Simulation summary

Compound & Space group & Functional & Remark & Result & experimental value \\
\hline
Ni-Pd-Au compound NiPd5Au4 & P4/mmm, no. 123 & r2SCAN & - & E above hull 16 meV/atom; atomization energy per atom 3.96 eV per atom; N(E_F) 0.53 per eV per atom; Sommerfeld parameter γ from the bare DOS at E_F 12.4 mJ/(mol K²); density 14.75 g cm⁻³; formation energy with SOC -0.083 eV per atom & - \\
V2MoCrN4 & P-6m2 & PBEsol+DMFT & - & electronic heat capacity coefficient 12.440 mJ/(mol K²) & - \\
Ta-Rh-Pt compound Ta6RhPt & Pm-3, no. 200 & r2SCAN & - & E above hull 0.0 meV/atom; atomization energy per atom 7.77 eV per atom; N(E_F) 0.73 per eV per atom; Sommerfeld parameter γ from the bare DOS at E_F 13.76 mJ/(mol K²); density 16.82 g cm⁻³; formation energy with SOC -0.426 eV per atom & - \\
europium tantalum oxide Eu3TaO6 & R-3, no. 148 & r2SCAN & - & E above hull 0.0 meV/atom; atomization energy per atom 6.48 eV per atom; N(E_F) 1.15 per eV per atom; Sommerfeld parameter γ from the bare DOS at E_F 27.1 mJ/(mol K²); density 7.85 g cm⁻³; formation energy with SOC -3.338 eV per atom & Eu3TaO6 ((NH4)3FeF6 type, Fm-3m): density = 8.45 g/cm³ (powder) \\
MnV2Se2S2 & C2/m & r2SCAN & - & vibrational contribution to the entropy at 50 K 14.0 J/(mol K); vibrational contribution to the entropy at 100 K 58.8 J/(mol K); vibrational contribution to the entropy at 200 K 144.2 J/(mol K); vibrational contribution to the entropy at 298 K 205.8 J/(mol K); vibrational contribution to the entropy at 600 K 322.7 J/(mol K); vibrational contribution to the entropy at 1000 K 410.2 J/(mol K) & - \\
titanium ruthenium phosphide TiRuP & P-62m, no. 189 & r2SCAN & - & E above hull 12 meV/atom; atomization energy per atom 5.89 eV per atom; N(E_F) 0.90 per eV per atom; Sommerfeld parameter γ from the bare DOS at E_F 6.39 mJ/(mol K²); density 7.29 g cm⁻³ & - \\
Sr-Ca-Sn compound SrCaSn6 & P4/mmm, no. 123 & r2SCAN & - & E above hull 69 meV/atom; atomization energy per atom 3.29 eV per atom; N(E_F) 0.24 per eV per atom; Sommerfeld parameter γ from the bare DOS at E_F 4.64 mJ/(mol K²); density 6.33 g cm⁻³; formation energy with SOC -0.362 eV per atom & - \\
Zr-Rh-Co-Al compound ZrRhCoAl & F-43m, no. 216 & PBEsol+DMFT & not the ground state & electronic heat capacity coefficient 21.004 mJ/(mol K²) & - \\